{"formula": "Y3Fe2Co7", "sg": "R-3m, No. 166", "xc": "r2SCAN meta-GGA", "magnetic moment [μB per formula unit]": 14.15}
{"formula": "CsBa2Ir2Si7", "sg": "Cmcm, No. 63", "xc": "DFT (PBEsol)", "magnetic moment [μB/formula unit]": 0.00}
{"formula": "Ba23SrBi15O60(NO4)", "sg": "R3m, No. 160", "xc": "r2SCAN meta-GGA", "net magnetic moment [μB/formula unit]": 0.00}
{"formula": "CsVTe2", "sg": "C2/c, No. 15", "xc": "PBEsol+SOC", "magnetic moment [μB per formula unit]": 2.01}
{"formula": "Sr2MgGe2O7", "sg": "P-421m, No. 113", "xc": "r²SCAN+rVV10", "total magnetic moment per formula unit [μB]": 0.00}
{"formula": "La3CdAlS7", "sg": "P63, No. 173", "xc": "HSE06 hybrid DFT", "total spin moment [μB per formula unit]": 0.00}
{"formula": "geikielite (MgTiO3)", "xc": "r2SCAN meta-GGA", "total spin moment [μB/formula unit]": 0.00}
{"formula": "In2GaN3", "sg": "Cm, No. 8", "xc": "r2SCAN meta-GGA", "total magnetic moment per formula unit [μB]": 0.00}
{"formula": "LaScO3", "sg": "R3c, No. 161", "xc": "HSE06 hybrid DFT", "total spin moment [μB/formula unit]": 0.00}
{"formula": "Co3SnO6", "sg": "R3, No. 146", "xc": "r²SCAN+U", "net magnetic moment per formula unit [μB]": 0.00}
{"formula": "LiSbP2O7", "sg": "P21, No. 4", "xc": "r2SCAN meta-GGA", "magnetic moment [μB/formula unit]": 0.00}
{"formula": "AuCrS2", "sg": "R-3m, No. 166", "xc": "DFT (PBEsol)", "remark": "not the ground state", "net moment per formula unit [μB]": 3.00}
{"formula": "La4Pt2Au", "sg": "I-42d, No. 122", "xc": "r2SCAN meta-GGA", "magnetic moment per formula unit [μB]": 0.00}
{"formula": "NiTi5P2S4", "sg": "Pmma, No. 51", "xc": "DFT (PBEsol)", "total magnetic moment [μB per formula unit]": 0.00}
{"formula": "Sc2MgFe", "sg": "I4/mmm", "xc": "r2SCAN meta-GGA", "magnetic moment [μB/formula unit]": 1.35}
{"formula": "AsSe2", "sg": "P21, No. 4", "xc": "r²SCAN+rVV10", "magnetic moment [μB/formula unit]": 0.00}
{"formula": "MgNb2O6", "sg": "R3, No. 146", "xc": "r2SCAN meta-GGA", "total spin moment [μB per formula unit]": 0.00}
{"formula": "Sr2(HSO4)2(SO4)", "sg": "P-1, No. 2", "xc": "r²SCAN+rVV10", "magnetic moment per formula unit [μB]": 0.00}
{"formula": "Rb8Nb2O9", "sg": "P-1", "xc": "r2SCAN meta-GGA", "total spin moment [μB/formula unit]": 0.00}
{"formula": "beta-BiFeO3", "sg": "Pnma", "xc": "r²SCAN+rVV10", "remark": "not the ground state", "magnetic moment [μB/formula unit]": 5.00}
{"formula": "WMoSi", "sg": "P-62m, No. 189", "xc": "r2SCAN meta-GGA", "net moment per formula unit [μB]": 0.00}
{"formula": "CoAlF6", "sg": "P-1, No. 2", "xc": "r²SCAN+U", "total magnetic moment [μB/formula unit]": 0.00}
{"formula": "MnCuSb", "sg": "P4/nmm", "xc": "r2SCAN meta-GGA", "total spin moment [μB per formula unit]": 0.00}
{"formula": "CoInCrS3", "sg": "P21/m, No. 11", "xc": "r2SCAN meta-GGA", "total spin moment [μB/formula unit]": 0.00}
{"formula": "NaCu2O2", "sg": "Pnma, No. 62", "xc": "r2SCAN meta-GGA", "net moment [μB/formula unit]": 0.00}
{"formula": "TiFeO3", "sg": "R32", "xc": "r2SCAN meta-GGA", "remark": "another spin order may be lower", "magnetic moment [μB/formula unit]": 4.0}
{"formula": "Al12Zr35N25", "sg": "C2/m", "xc": "DFT (PBEsol)", "magnetic moment [μB per formula unit]": 0.00}
{"formula": "Mg5CdO6", "sg": "P-3m1", "xc": "r2SCAN meta-GGA", "magnetic moment [μB/formula unit]": 0.00}
{"formula": "MgCrV(PO4)2F2", "sg": "P-1", "xc": "r²SCAN+U", "net magnetic moment [μB/formula unit]": 0.00}
{"formula": "Cs2AgSnBr4Cl2", "sg": "I4/mmm, No. 139", "xc": "r2SCAN meta-GGA", "total spin moment [μB/formula unit]": 0.00}
{"formula": "SrCu2Al3", "sg": "Cmcm, No. 63", "xc": "r²SCAN+rVV10", "magnetic moment [μB/formula unit]": 0.00}
{"formula": "ScW2Re2C4", "sg": "P-3m1, No. 164", "xc": "r2SCAN meta-GGA", "magnetic moment [μB per formula unit]": 0.00}